Calculations on the Ga₂AsSb (001)–Ni₂In interface with DFT (r2SCAN) yield an interfacial energy σ of 0.35 J/m².
Calculations on the AlGaN₂ (0001)–VIr₃ interface with DFT (r2SCAN) yield an interfacial energy σ of 2.32 J/m².
Calculations on the ZnO (0001)–NbPd₃ interface with DFT (r2SCAN) yield an interfacial energy σ of 1.30 J/m².
With DFT (r2SCAN), we obtain for the Si (001)–Er₃Si₅ interface, with segregated Al an interfacial energy σ of 0.88 J/m².